Calculated properties

| compound | space group | system | method | remark | result |
|---|---|---|---|---|---|
| CaIr3Si7 | R-3c | (0001) surface, ending in Ca over 3 Si | r²SCAN | - | work function Φ 3.5 eV |
| Bi2GeO5(111) surface | Cmc21, No. 36 | - | GGA-PBEsol | - | surface formation energy 0.8 J/m² |
| AgFeF5 | C2/c | at 300 K | r²SCAN+U | - | median mean free path Λ of thermal energy carriers 2.4 nm; κ-weighted median phonon speed 2.1 km/s; median relaxation time of heat-carrying phonons 1.2 ps |
| Fr2AmF6 | P-3m1, No. 164 | - | r²SCAN | - | net magnetization 0.30 T |
| Ac4Tc6O19 | I23 | - | r²SCAN | - | nearest-neighbour bond length d(Tc–O) 1.97 angstrom; nearest-neighbour bond length d(Ac–O) 2.58 angstrom |
| CuAl6 | R-3 | - | r²SCAN | - | V/N 15 Å3/atom |
| SrAg2Te2 | P-3m1, No. 164 | - | MACE-MPA-0 (machine-learned potential) | without LO-TO splitting | highest phonon wavenumber at q = 0 (without LO–TO splitting) 116 cm^-1 |
| CrVS4 | P-6m2, No. 187 | - | HSE | - | calculated minimum direct band gap 0.86 eV |
| RbZr2(PO4)3 | R-3c, No. 167 | point defect C_O, frac. coords [0.05, 0.21, 0.2], Wyckoff symbol 36f | DD-RSH-CAM | further charges may be stable | charge-state transition level (4+/2+) referenced to the VBM 3.07 eV; charge-state transition level (4+/2+) under the CBM 5.88 eV; charge-state transition level (2+/0) referenced to the VBM 3.84 eV; charge-state transition level (2+/0) under the CBM 5.11 eV; charge-state transition level (0/-) referenced to the VBM 6.02 eV; charge-state transition level (0/-) under the CBM 2.93 eV |
| Hg3Al2Sn6I16Cl8(001) surface | P-1, No. 2 | - | HSE06, as a correction to r²SCAN+rVV10 | - | surface ionization energy (HSE06) 8.11 eV |
| CoB | Pnma, No. 62 | dilute Cd solute | r²SCAN | - | solution energy of Cd 3.94 eV; dissolution energy of cadmium at saturation 3.94 eV; volume change per Cd solute atom 9.4 Å^3 |
| BaCaFeN2 | C2/m | (010) surface, 4.9 Å film | r²SCAN | not the ground state | surface formation energy 0.6 J/m² |
| NaCaAlF6 | P321 | (10-10) surface, ending in F over F, F and Ca | r²SCAN | - | surface formation energy 0.8 J/m² |
| cubic lanthanum monoselenide (100) on a hexagonal tungsten mononitride (10-10) substrate | - | - | r²SCAN+rVV10 | - | W_sep 2.13 J/m²; smallest cross-interface atomic separation 2.39 angstrom; CPD -2.74 eV |
| Gd2SiO5 | C2/c, No. 15 | - | r²SCAN | - | maximum local magnetic moment 6.85 μB; net magnetization 0.00 T; magnetic energy difference ΔE = E_other − EFM (lowest-energy other order) -3 meV per magnetic atom |
| Tl2MgSnSe4 | I-42m | - | r²SCAN+rVV10 | - | energy above hull (E_hull) 0.0 meV/atom; E_coh per atom 3.33 eV atom⁻¹; theoretical density 6.54 g/cc; formation energy E_f calculated with spin–orbit coupling (SOC) -0.696 eV atom⁻¹ |
| Cs2MgCdBr6 | Fm-3m, No. 225 | - | r²SCAN | - | V/N 33 Å3/atom |
| glassy Si22.6B11.3Al3.8O51.8N10.6 | - | - | r²SCAN | a learned potential made the glass | static relative permittivity 4.702 |
| Zr2CrN | R-3m, No. 166 | - | PET-OMat-S (machine-learned potential) | - | V/N 16 Å3/atom |
| LiRa4Sb3O12 | Im-3m, No. 229 | - | r²SCAN shifted to the HSE06 gap | - | lowest photon energy with direct absorption coefficient α_dir ≥ 10 μm⁻¹ 4.59 eV; direct-transition absorption coefficient α(589 nm) 0.00 per μm; ideal solar cell efficiency for a 0.5 μm thick absorber with direct absorption only 1.2 % |
| Y3Ni2PdAl3 | P-62m, No. 189 | - | r²SCAN | - | Fermi-level DOS projected onto Y 4d orbitals (per eV per Y atom) 0.90; Fermi-level DOS projected onto Ni 3d orbitals (per eV per Ni atom) 0.50; Fermi-level DOS projected onto Pd 4d orbitals (per eV per Pd atom) 0.20; Fermi-level DOS projected onto Al 3p orbitals (per eV per Al atom) 0.71 |
| CaAgP | P-62m, No. 189 | - | HSE06+SOC | - | σaa/τ at zero doping and T = 300 K 0.011 ×10¹⁸ per Ω m s; σaa/τ at zero doping and T = 600 K 0.16 ×10¹⁸ per Ω m s; σaa/τ at zero doping and T = 900 K 0.51 ×10¹⁸ per Ω m s; ratio of c-axis electrical conductivity to relaxation time at 300 K without doping 0.044 ×10¹⁸ per Ω m s; ratio of c-axis electrical conductivity to relaxation time at 600 K without doping 0.53 ×10¹⁸ per Ω m s; ratio of c-axis electrical conductivity to relaxation time at 900 K without doping 1.4 ×10¹⁸ per Ω m s |
| CdI2-type HfS2 | - | - | rev-vdW-DF2 | - | E_f -1.6 eV atom⁻¹ |
| Pd2GaTe | Pmmn | - | r²SCAN+rVV10 | - | theoretical density 9.09 g/cc; ΔE vs. competing phases 109 meV/atom; E_coh per atom 4.04 eV atom⁻¹; Fermi-level density of states 0.40 per eV per atom |
| LaScCu2O4 | P-3m1, No. 164 | - | r²SCAN | - | frequency of the lowest Γ-point optical mode (negative values denote imaginary frequencies) 37.42 cm^-1 |
| Au5Bi4 | I4/mmm | - | r²SCAN | - | ε1 at 633 nm -11; optical dielectric constant (imaginary part, 633 nm) 29 |
| Y5Zr3 | Cmmm, No. 65 | - | r²SCAN | - | average net Bader charge per Y atom 0.78 e; average net Bader charge per Zr atom -1.30 e |
| Nd2Te5 | Cmcm, No. 63 | - | r²SCAN+rVV10 | - | absorption cross section per unit volume of a small sphere in water from 400 to 700 nm 21 μm²/μm³; absorption cross section per unit volume of a small sphere in water from 700 to 1350 nm 3.7 μm²/μm³ |
| SrCa5P4 | C2/m, No. 12 | - | r²SCAN+rVV10 shifted to the HSE06 gap | - | index of refraction at 589 nm along a principal axis tilted 15° from a 2.99; n (E ∥ b, λ = 589 nm) 3.07; refractive index n for 589 nm light polarised at 10° to the c axis 3.11 |
| Sr3Pd2P4 | C2/m, No. 12 | - | r²SCAN | - | DOS at EF 0.35 per eV per atom |
| CaMgO2 | Pmmn | - | r²SCAN | - | E_f -3.0 eV atom⁻¹ |
| V2SSe3 | Pmn21, No. 31 | -1.5% biaxial strain parallel to (001) | r²SCAN+rVV10 | - | magnetic moment per atom 0.4 μB per atom |